Computed values

ZnFeZr6 in C2/m, No. 12 by DFT-r2SCAN → shortest Zr–Fe distance 2.47 Å, shortest Zr–Zn distance 2.89 Å
Sn4Co4ScGe2 in I-42m, No. 121 by DFT-r2SCAN → shortest Co–Ge distance 2.38 Å, shortest Co–Sn distance 2.47 Å, shortest Sc–Co distance 2.87 Å
SnPdCa in P-62m, No. 189 by DFT-r2SCAN → shortest Pd–Sn distance 2.82 Å, shortest Ca–Pd distance 3.03 Å
MgAg7Zn4 in P-1 by DFT-r2SCAN → shortest Ag–Zn distance 2.71 Å, shortest Mg–Ag distance 2.78 Å
RuPSe in P21/c, No. 14 by DFT-r2SCAN → shortest Ru–P distance 2.39 Å, shortest P–Se distance 2.40 Å
AlTi2V2S8 in Imm2 by DFT-r2SCAN → shortest Al–S distance 2.28 Å, shortest Ti–S distance 2.31 Å, shortest V–S distance 2.36 Å
Zn2Pt3Mg2 in C2/m, No. 12 by DFT-r2SCAN → shortest Pt–Zn distance 2.49 Å, shortest Mg–Pt distance 2.62 Å
UGd4N5 in I4/m, No. 87 by DFT-r2SCAN → shortest U–N distance 2.33 Å, shortest Gd–N distance 2.47 Å
MoW4Nb3 in P4/mmm, No. 123 by DFT-r2SCAN → shortest W–Mo distance 2.75 Å, shortest Nb–W distance 2.78 Å
CoSr2AsN in P4/mmm, No. 123 by DFT-r2SCAN → shortest Co–N distance 1.78 Å, shortest Sr–N distance 2.74 Å, shortest Sr–As distance 3.27 Å
Ga6Co5Mn in Immm, No. 71 by DFT-r2SCAN → shortest Co–Ga distance 2.44 Å, shortest Mn–Ga distance 2.56 Å
PuK5F9 in Cmc21, No. 36 by r2SCAN+U → shortest Pu–F distance 2.24 Å, shortest K–F distance 2.57 Å
CsThBS4 in P21/m by r2SCAN+rVV10 → shortest B–S distance 1.91 Å, shortest Th–S distance 2.74 Å, shortest Cs–S distance 3.44 Å
CaCuSiO4·H2O in P21/c by r2SCAN+U → shortest H–O distance 0.98 Å, shortest Si–O distance 1.62 Å, shortest Cu–O distance 1.92 Å, shortest Ca–O distance 2.32 Å
AuCuNbTi in P4mm, No. 99 by DFT-r2SCAN → shortest Nb–Cu distance 2.69 Å, shortest Cu–Au distance 2.71 Å, shortest Ti–Au distance 2.73 Å
K4Mn3SnCl12 in Im-3m by r2SCAN+U+rVV10 → shortest Mn–Cl distance 2.42 Å, shortest Sn–Cl distance 2.70 Å, shortest K–Cl distance 3.62 Å